Fd-3m ZrW2(111) on F-43m InSb(111)A by r2SCAN+rVV10 -> minimum atom–atom distance between film and substrate 2.82 Å, interface dipole 1.10 eV
BaSi2O2N2 [Pbcn], holes by r2SCAN with spin–orbit coupling -> Seebeck coefficient α for a doping density of 1e+18/cm³ at 900 K 774 μV/K, Seebeck coefficient α for a doping density of 1e+19/cm³ at 900 K 576 μV/K, Seebeck coefficient α for a doping density of 1e+20/cm³ at 900 K 379 μV/K, Seebeck coefficient α for a doping density of 1e+21/cm³ at 900 K 197 μV/K